Calculations on orthorhombic ordered Mg0.5Zn0.5S (Pmc21, orthorhombic) with r²SCAN yield a single-crystal elastic constant C44 of 24.2 GPa, a single-crystal elastic constant C55 of 21.8 GPa and a single-crystal elastic constant C66 of 23.4 GPa.
With r²SCAN+rVV10, we obtain for monoclinic InCsSb (C2/m, monoclinic) a single-crystal elastic constant C11 of 64.8 GPa, a single-crystal elastic constant C12 of 9.0 GPa, a single-crystal elastic constant C13 of 14.0 GPa, a single-crystal elastic constant C22 of 45.6 GPa, a single-crystal elastic constant C23 of 16.1 GPa and a single-crystal elastic constant C33 of 27.8 GPa.